Calculated properties

Task: estimate the r2SCAN result for Mn3Ni24AlGe4 (Pm-3m).
Answer: total magnetic moment per formula unit 20.46 μB

Q: What does r2SCAN give for Ge₇Mn₄ (P4̄c2)?
A: The total magnetic moment per formula unit is 0.00 μB.

Task: estimate the r2SCAN result for NaPt₈ (P3̄m1).
Answer: total magnetic moment per formula unit 0.00 μB

Q: What does r2SCAN give for InLiSSe (Pmc2₁)?
A: The total magnetic moment per formula unit is 0.00 μB.

Q: What does r2SCAN+rVV10 give for K2NaInSb2 (Cmce)?
A: The total magnetic moment per formula unit is 0.00 μB.

Task: estimate the PBEsol result for Pu₂O₂S (plutonium(III) oxysulfide) (P3̄m1) (remark: other calculations of this phase find no net moment).
Answer: total magnetic moment per formula unit 10.0 μB

Task: estimate the r2SCAN+rVV10 result for Cd3ZnTe4 (I-42m).
Answer: total magnetic moment per formula unit 0.00 μB

Q: What does PBEsol give for MnP₂Sr (P4/nmm) (remark: not the ground state)?
A: The total magnetic moment per formula unit is 0.00 μB.

Task: estimate the r2SCAN+U result for AgCuF₁₂Rb₄Ti (I4₁md).
Answer: total magnetic moment per formula unit 0.00 μB

Task: estimate the HSE06 result for IrF₃ (iridium trifluoride) (Pm3̄m).
Answer: total magnetic moment per formula unit 0.00 μB

Q: What does r2SCAN give for BiO₆TeY (P2₁2₁2₁)?
A: The total magnetic moment per formula unit is 0.00 μB.

Q: What does r2SCAN give for HfIn₂Rh₂Ru (P4mm)?
A: The total magnetic moment per formula unit is 0.00 μB.

Q: What does r2SCAN give for Zn5OF4 (I41/amd)?
A: The total magnetic moment per formula unit is 0.00 μB.

Task: estimate the r2SCAN result for BaK₂Se₄Sn (I4̄2m).
Answer: total magnetic moment per formula unit 0.00 μB

Task: estimate the PBE result for BPt₂U (P6₂22).
Answer: total magnetic moment per formula unit 2.62 μB

Task: estimate the GAM result for Co₃Ni₄Pt (P2/m) (remark: another spin order may be lower).
Answer: total magnetic moment per formula unit 8.65 μB